DFT results

formula; space group; functional; result
HoPdTl; P-62m, No. 189; r2SCAN; "Pd–Tl nearest-neighbor distance 2.80 Å; Ho–Pd nearest-neighbor distance 3.02 Å"
In2GaPuI6; R3, No. 146; r2SCAN+rVV10; "Pu–I nearest-neighbor distance 3.08 Å; Ga–I nearest-neighbor distance 3.19 Å; In–I nearest-neighbor distance 3.46 Å"
Ba4BiPO; I4mm, No. 107; r2SCAN+rVV10; "Ba–O nearest-neighbor distance 2.54 Å; Ba–P nearest-neighbor distance 3.21 Å; Ba–Bi nearest-neighbor distance 3.55 Å"
ZnAs; Cm, No. 8; r2SCAN; Zn–As nearest-neighbor distance 2.41 Å
Sr2AuGaP; P2_1/m, No. 11; r2SCAN+rVV10; "Ga–P nearest-neighbor distance 2.43 Å; Au–Ga nearest-neighbor distance 2.54 Å; Sr–Ga nearest-neighbor distance 3.07 Å; Sr–P nearest-neighbor distance 3.09 Å"
Ta6NiSn2; P-62m, No. 189; r2SCAN; "Ta–Ni nearest-neighbor distance 2.48 Å; Ta–Sn nearest-neighbor distance 2.85 Å"
V2FePt6; P-62m, No. 189; r2SCAN; "Fe–Pt nearest-neighbor distance 2.61 Å; V–Pt nearest-neighbor distance 2.61 Å"
RbNa4Ag3F12; Im-3, No. 204; r2SCAN; "Ag–F nearest-neighbor distance 2.03 Å; Na–F nearest-neighbor distance 2.26 Å; Rb–F nearest-neighbor distance 3.02 Å"
C15H13F; Cc, No. 9; r2SCAN+rVV10; "C–H nearest-neighbor distance 1.08 Å; nearest-neighbour C–C distance 1.35 Å; C–F nearest-neighbor distance 1.36 Å"
Ag2ZnSiO4; Pc; r2SCAN; "Si–O nearest-neighbor distance 1.63 Å; Zn–O nearest-neighbor distance 1.94 Å; Ag–O nearest-neighbor distance 2.33 Å"
ScRhCuSi2; I-4m2, No. 119; r2SCAN; "nearest-neighbour Si–Si distance 2.29 Å; Cu–Si nearest-neighbor distance 2.36 Å; Rh–Si nearest-neighbor distance 2.36 Å; Sc–Si nearest-neighbor distance 2.96 Å"
SrAg2GeS4; I222, No. 23; r2SCAN; "Ge–S nearest-neighbor distance 2.22 Å; Ag–S nearest-neighbor distance 2.50 Å; Sr–S nearest-neighbor distance 3.16 Å"